{"compound": "Pb4S3Se", "space_group": "Amm2", "method": "rev-vdW-DF2", "volume of the conventional unit cell [Å³]": 427.1, "number of formula units Z": 2}
{"compound": "SnIn2MgS4", "space_group": "#121", "method": "DFT-PBEsol", "volume of the conventional unit cell (Z = 2) [Å³]": 379.1, "volume per atom [Å³]": 23.69}
{"compound": "CrV2CN2", "space_group": "P3m1", "method": "DFT-r2SCAN", "volume of the conventional unit cell [Å³]": 50.52, "number of atoms in the cell": 6}
{"compound": "CuIrO4", "space_group": "#65", "method": "DFT-r2SCAN", "volume of the conventional unit cell [Å³]": 122.8, "number of atoms in the cell": 12}